Calculated properties

Formula; Functional; Remark; Result
Pnma PtSi(101) on P63/mmc LaSeF(0001); r2SCAN+rVV10 with HSE06 band edges; this method failed a lab check: a barrier's change between two metals on one substrate; "n-type Schottky barrier height 0.246 eV; p-type Schottky barrier height 2.20 eV"
Y5Si3 on 6H-SiC(000-1); r2SCAN with HSE06 band edges; this method failed its lab check; "n-type Schottky barrier height 2.38 eV; p-type Schottky barrier height 0.53 eV"
interface of CoSi2(111) on Si(111), type B; r2SCAN; "an idealized interface; this method failed its lab check"; "Schottky barrier height for electrons, φ_Bn 0.53 eV; p-type Schottky barrier height 0.25 eV"
diamond(111)/La2Ni3 interface; r2SCAN with HSE06 band edges; this method failed its lab check; "n-type Schottky barrier height 4.02 eV; p-type Schottky barrier height 1.27 eV"
Mg(10-10) on top of GdAlO3(110); r2SCAN+rVV10 with HSE06 band edges; "this method failed a lab check: a barrier's change between two metals on one substrate; 4f levels left out"; "n-type Schottky barrier height 2.12 eV; p-type Schottky barrier height 4.71 eV"
Ta3Al2C(100) on top of LaNbO4(110); r2SCAN+rVV10 with HSE06 band edges; this method failed a lab check: a barrier's change between two metals on one substrate; "n-type Schottky barrier height 0.94 eV; p-type Schottky barrier height 4.33 eV"
RuO2(110)/1L-GeS contact; r2SCAN+rVV10 with HSE06 band edges; "the sheet didn't stay whole; this method failed a lab check: a barrier's change between two contacts, against spectra"; "n-type Schottky barrier height 1.541 eV; p-type Schottky barrier height 0.858 eV"
Mo(110) on top of Bi2Al4O9(001); r2SCAN+rVV10 with HSE06 band edges; this method failed a lab check: a barrier's change between two metals on one substrate; "n-type Schottky barrier height 1.39 eV; p-type Schottky barrier height 2.47 eV"
Pm-3m ScAl3(111) on I41/amd BaCu2O2(100); r2SCAN+rVV10 with HSE06 band edges; this method failed a lab check: a barrier's change between two metals on one substrate; "n-type Schottky barrier height 0.92 eV; p-type Schottky barrier height 1.67 eV"
VIr3(111) on top of PtF4(010); r2SCAN+rVV10 with HSE06 band edges; this method failed a lab check: a barrier's change between two metals on one substrate; "n-type Schottky barrier height 0.50 eV; p-type Schottky barrier height 2.80 eV"
Tb(0001) on top of AlN(10-10), lattice match 3; r2SCAN+rVV10 with HSE06 band edges; "this method failed a lab check: a barrier's change between two metals on one substrate; 4f levels left out"; "n-type Schottky barrier height 2.23 eV; p-type Schottky barrier height 3.42 eV"
Ge(001)/ZrIr3 interface; r2SCAN with HSE06 band edges; this method failed its lab check; "n-type Schottky barrier height 0.49 eV; p-type Schottky barrier height 0.16 eV"